DFT results

crystal & space group & case & theory & remark & result \\
\hline
ordered Sn$_{0.5}$Ge$_{2.5}$Pb & R3m, rhombohedral & - & DFT-PBEsol & - & min. optical phonon freq. at Γ (imag. as negative) 15.25 1/cm \\
MgSr(110) slab & Pm$\bar{3}$m, cubic & top layer MgSr, then MgSr & DFT-r2SCAN & - & perpendicular relaxation of the outermost strontium atoms away from the slab's central plane 0.04 Å; perpendicular relaxation of the outermost magnesium atoms away from the slab's central plane -0.24 Å \\
RePCl9 & P-1 & - & r2SCAN+rVV10 & - & heat of formation -0.9 eV/atom \\
wurtz-stannite Ag$_{2}$CdGeS$_{4}$ & - & - & NEVPT2 & - & Co²⁺ ⁴A_2 → ⁴T_1(F) transition energy 0.8 eV; Co²⁺ ⁴A_2 → ⁴T_1(P) transition energy 2.34 eV \\
Ba$_{3}$O$_{12}$Pu$_{4}$ & Im$\bar{3}$, cubic & - & DFT-r2SCAN & - & heat of formation -3.2 eV/atom \\
PdTe$_{2}$/arsenene monolayer contact & - & - & r2SCAN+rVV10 with HSE06 band edges & this method failed a lab check: a barrier's change between two contacts, against spectra & Φ$_{Bn}$ 0.98 eV; Φ$_{Bp}$ 1.125 eV \\
chalcopyrite AgInS$_{2}$ & I$\bar{4}$2d, tetragonal & +2% uniaxial strain along [100], other dimensions held & DFT-HSE06 & without LO-TO splitting & highest phonon wavenumber at q = 0 (without LO–TO splitting) 325 1/cm \\
O$_{14}$Pb$_{5}$Ti$_{5}$ & P1, triclinic & - & DFT-r2SCAN & - & mean atomic volume 14 Å³ per atom \\